Computed values

Calculations on tetragonal CsNaS (P4/nmm, tetragonal) (T = 300 K) with r2SCAN+rVV10 yield a cutoff frequency for 50% of the phonon heat transport in 100 nm grains of 42 cm^-1 and a cutoff frequency for 90% of the phonon heat transport in 100 nm grains of 166 cm^-1.